Calculated properties

Task: estimate the r2SCAN result for Sr4Nb3O10(PO4) (P1).
Answer: hole mass along the a-axis 0.86 m_0

Q: What does r2SCAN+rVV10 give for BaYAgTe3 (Cmcm)?
A: The mass per unit volume is 6.16 g/cc, the energy above the lowest-energy combination of other phases is -31 meV atom⁻¹ and the crystal binding energy relative to isolated atoms is 4.35 eV/atom.

Task: estimate the r2SCAN result for L21 Cu2TiIn.
Answer: phonon cutoff energy 31 meV

Q: What does r2SCAN+U give for K5Ti3F14 (P4/mnc)?
A: The average QTAIM charge of K is 0.90 e, the average QTAIM charge of Ti is 2.21 e and the average QTAIM charge of F is -0.80 e.

Q: What does HSE06 give for Si on O's site in amorphous Si2N2O (mean over sites) (remark: this method failed its lab check in oxides; a learned potential made the glass)?
A: The effective U for charge state +1 is 0.00 eV, the effective U for charge state 0 is 1.63 eV and the effective U for charge state -1 is 0.13 eV.

Task: estimate the r2SCAN+D3(BJ)-ATM result for BaV2PdO8 (P-3).
Answer: εs 11.3

Q: What does r2SCAN+D3(BJ) give for the (110) surface plane of Sc3CP (Cmcm) (10.0 Å slab)?
A: The WF is 3.41 eV.

Q: What does r2SCAN+rVV10 with HSE06 band edges give for a magnesium dopant on a lanthanum site in La3CuGeSe7 (P63) (in the growth environment that most promotes this defect) (remark: further charges may be stable)?
A: The defect formation enthalpy with the Fermi energy at midgap is 0.75 eV.

Q: What does r2SCAN give for ordered Cd0.125Zn0.875Se (F-43m) (evaluated at temperature T = 300 K)?
A: The lattice thermal conductivity (kL) is 9.2 W m-1 K-1, the monoisotopic lattice thermal conductivity is 9.6 W m-1 K-1, the lattice thermal conductivity of a polycrystal with 100 nm grains is 4.5 W m-1 K-1, the phononic thermal diffusivity is 5.5 mm²/s, the isochoric heat capacity per unit volume is 1.68 MJ/(m³ K) and the heat-capacity-weighted relative anharmonic linewidth (% of phonon frequency) is 1.2.

Q: What does r2SCAN with HSE06 band edges give for the strontium self-interstitial in Sr3GeO5 (P4/ncc) (remark: further charges may be stable)?
A: The ZPL energy for hole capture by the 0 charge state is 2.99 eV, the reorganisation energy λ for hole capture by a centre of charge 0 is 1.36 eV, the mean phonon energy of the q → q + 1 hole-capture transition with q = 0 is 51 meV, the classical barrier for nonradiative hole capture in charge state 0 is 0.49 eV and the emission peak energy for radiative hole capture in charge state 0 is 1.63 eV.

Task: estimate the r2SCAN result for NiSb2 (Pnnm) (remark: without LO-TO splitting).
Answer: highest Γ-point phonon frequency 239 cm⁻¹

Q: What does r2SCAN give for ordered PtIn0.5Ga1.5 (Pmc21)?
A: The interband contribution to ε2 at 3 eV is 14 and the interband contribution to ε2 at 5 eV is 8.4.

Q: What does PBEsol+SOC give for LaAgZn2 (Fm-3m)?
A: The theoretical band gap is 0.00 eV.

Q: What does r2SCAN+rVV10 shifted to the HSE06 gap give for C3H5N5 (P21/c)?
A: The refractive index at 589 nm for light polarized along b is 1.59, the n (λ = 589 nm, E at 47° to c) is 1.79 and the refractive index at 589 nm in a direction 37° from the a axis is 2.08.

Q: What does r2SCAN+rVV10 and r2SCAN give for MoTeSe (R3m)?
A: The maximum squared thickness-shear coupling factor is 4.3 %, the maximum effective transverse piezoelectric coefficient e31,f is 0.72 C m⁻² and the maximum piezoelectric energy-harvesting figure of merit (FOM) is 3.0 GPa.

Task: estimate the HSE12s result for Fe3Pt2Ni (C2/m) (under 6 GPa pressure).
Answer: theoretical band gap 0.00 eV

Q: What does r2SCAN give for the 119Sn Mössbauer effect in La2Pd4CuSn3 (P-4m2)?
A: The mean IS (vs. CaSnO3 or SnO2) is 1.72 mm/s.

Q: What does r2SCAN give for Gd2CF2 (P-3m1) (evaluated at temperature T = 300 K)?
A: The wavenumber below which modes carry 50% of the heat in a polycrystal with 100 nm grains is 89 cm⁻¹ and the wavenumber below which modes carry 90% of the heat in a polycrystal with 100 nm grains is 290 cm⁻¹.

Q: What does HSE06 give for MgTiN2 (R-3m)?
A: The enthalpy of formation is -1.45 eV/atom.

Q: What does DD-RSH-CAM give for a chlorine dopant on an oxygen site in Ba3Sc(CO3)F7 (Cmcm) (at (x, y, z) = (0.1, 0.59, 0.25), Wyckoff 8g) (remark: further charges may be stable)?
A: The (-/+) defect level above the top of the valence band is 5.85 eV and the (-/+) defect level below the bottom of the conduction band is 4.59 eV.

Q: What does r2SCAN give for Li2MgI4 (P2/m)?
A: The average volume per atom is 30.6 A^3/atom.

Task: estimate the r2SCAN result for AgAu6Bi (P4/mmm) (remark: metallic, and in good metals electrons carry most of the heat).
Answer: B/G ratio 11.6, longitudinal wave velocity 2.87 km/s, transverse speed of sound 0.80 km/s, average elastic wave velocity vm 0.91 km/s, TD 101 K and κL,min 0.35 W m-1 K-1

Task: estimate the r2SCAN with HSE06 band edges result for an indium-on-yttrium antisite in YMgInS4 (Imma).
Answer: unpaired-electron count n_unp at a net charge of +1 1 and unpaired-electron count n_unp at a net charge of 0 0.00

Task: estimate the r2SCAN+U result for Ni5O8 (R-3m).
Answer: shear modulus G 74.9 GPa, E 189 GPa, Poisson ratio (ν) 0.26, mass per unit volume 5.25 g/cc, K 122 GPa and elastic anisotropy (universal index) 1.1

Task: estimate the r2SCAN + SOC result for Ce2Fe17C3 (R-3m).
Answer: μ_orb of Ce (spins ∥ c) -0.167 μ_B and orbital contribution to the Ce magnetic moment with spins oriented along the a axis -0.189 μ_B

Task: estimate the r2SCAN result for KPrO2 (R-3m) (evaluated at temperature T = 600 K).
Answer: lattice thermal conductivity along the a axis 3.5 W m-1 K-1, lattice contribution to the b-axis thermal conductivity 3.5 W m-1 K-1 and κ_lat (c axis) 1.4 W m-1 K-1

Q: What does r2SCAN give for Co4CuAl5 (P4/mmm)?
A: The shear modulus G is 113 GPa, the E is 276 GPa, the Poisson ratio (ν) is 0.23, the mass per unit volume is 6.17 g/cc, the K is 168 GPa and the elastic anisotropy (universal index) is 0.57.

Q: What does r2SCAN give for GeAsPo3 (P21/m)?
A: The average volume per atom is 31.8 A^3/atom.

Task: estimate the HSE06 result for FeCr2IrO8 (Cmmm).
Answer: max abs(m) in Fe atomic spheres 3.99 μ_B, max abs(m) in Cr atomic spheres 1.78 μ_B, max abs(m) in Ir atomic spheres 0.83 μ_B and max abs(m) in O atomic spheres 0.26 μ_B

Q: What does HSE06 + SOC give for defect chalcopyrite zinc gallium telluride?
A: The intrinsic σ/τ along the a axis at 900 K is 0.00046 ×10¹⁸ per Ω m s and the intrinsic c-axis conductivity per unit relaxation time (σc/τ) at T = 900 K is 0.00044 ×10¹⁸ per Ω m s.

Q: What does r2SCAN+rVV10 give for a film of P63/mmc Ho(10-11) on F-43m BAs(110)?
A: The shortest interfacial contact distance is 2.47 Å and the interface dipole is -1.71 eV.

Task: estimate the r2SCAN+rVV10 result for a film of Pnma NaMgF3(010) on P2/c GdTaO4(001).
Answer: work of separation 1.58 J/m2, shortest interfacial contact distance 2.02 Å and interface dipole -0.368 eV